Simulation summary

Sr4HfO6 (space group R-3c) (calculated at 300 K) was studied in r2SCAN, where its median free path (heat carriers) equals 20 nm, its median speed (heat carriers) equals 2.6 km/s and its median lifetime (heat carriers) equals 6.5 ps. Ga5Al2P3Sb4 (space group R3m) (at 3 GPa) was studied in PET-OMAD-S+D3(BJ) (machine-learned potential), where its lowest optical phonon at the zone centre (negative if imaginary) equals 24.84 cm⁻¹.